DFT results

## platinum manganese (MnPt) in P4/mmm, isolated Cu solute atom
DFT (r2SCAN) results
remark: it replaces Mn; with a chemical potential of -1.23 eV for the replaced atom
heat of solution from its element: -0.43 eV

## TlAg15Mg8Ge8Se32 in P-4, (100) surface
DFT (r2SCAN) results
surface energy: 0.4 J/m2